Ru3Ta (Pnma, no. 62)
functional: r²SCAN
principal component of the electric field gradient at the tantalum site: -1.29 ×10²¹ V/m²
EFG asymmetry parameter η at the Ta site: 0.80
size of the Ta NMR quadrupolar coupling CQ: 98.5 MHz
highest ν_NQR(Ta): 19.7 MHz

Ca6PtO8 (Fm-3m)
functional: r²SCAN
K0: 113 GPa

Ru2TiSi (Fm-3m)
functional: r²SCAN
mean atomic volume: 13.2 Å3/atom

C24H16Cl4Hg2N6 (P-1)
functional: r2SCAN+rVV10
ΔE(VB1–VB2): 0.02 eV

GaAl3Zn4As4O4 (P1, no. 1)
functional: r²SCAN
remark: doubtful
static relative permittivity: 13.5

Al2GaInAsPSb2 (P1, no. 1)
functional: SCAN+rVV10
calculated band-gap energy: 0.49 eV

NiCuCo4Ru6 (P3m1, no. 156), m/n superlattice, m = 1, n = 1
functional: r²SCAN
N(E) within ~0.4 eV of EF: 0.824 states/eV per atom
spin polarization around the Fermi energy: -30.52 %
maximum atom-resolved spin moment: 1.948 μ_B

V2TiO4 (C2/m, no. 12)
functional: r2SCAN+U
shear modulus: 87 GPa
Young modulus: 220 GPa

orthorhombic FeRbO2
functional: r2SCAN+U
number of electrons in occupied 4p states per Rb atom: 6.0
occupied Rb 4p band centre relative to the VBM: -9.90 eV
number of electrons in occupied 3d states per Fe atom: 5.8
occupied Fe 3d band centre relative to the VBM: -4.47 eV
number of electrons in occupied 2p states per O atom: 5.2
occupied O 2p band centre relative to the VBM: -1.94 eV

Ir15Ta3Er2 (P4/mmm, no. 123), partner: Cu(001)
functional: PBEsol
work of adhesion to Cu(001) (PBEsol): 3.67 J/m²
Wad/W_coh with Cu(001) (PBEsol): 1.00

(112)-oriented MnNS surface (C2/m, no. 12)
functional: r2SCAN+rVV10
E_surf: 0.45 J/m²

Sn4Ni2Sr3 (C2/m, no. 12)
functional: r²SCAN
calculated band-gap energy: 0.00 eV

Mg2Ag3SbO6 (P3_112, no. 151)
functional: r²SCAN
average vibrational frequency of the silver atoms: 116 cm^-1
average vibrational frequency of the magnesium atoms: 329 cm^-1
average vibrational frequency of the antimony atoms: 240 cm^-1
average vibrational frequency of the oxygen atoms: 464 cm^-1

rock-salt NdS
functional: r²SCAN
shear modulus: 41.3 GPa
Young modulus: 108 GPa
Poisson's ratio: 0.31
calculated density: 6.15 g/cm^3
bulk modulus (K): 92.8 GPa
universal anisotropy factor AU: 3.8
experiment: density = 6.36 g/cm³ (cubic, theoretical density)

alpha-quartz SiO2 (P3221), Mg on Si's site
functional: HSE06
remark: shallow levels aren't counted
lowest stable q: -2 e

Mo2K3O6F3 (P6_3/mmc, no. 194)
functional: r²SCAN
principal component of the electric field gradient at the molybdenum site: 10.0 ×10²¹ V/m²
EFG asymmetry parameter η at the Mo site: 0.00
size of the Mo NMR quadrupolar coupling CQ: 5.33 MHz
highest ν_NQR(Mo): 1.60 MHz
principal component of the electric field gradient at the oxygen site: 1.95 ×10²¹ V/m²
EFG asymmetry parameter η at the O site: 0.44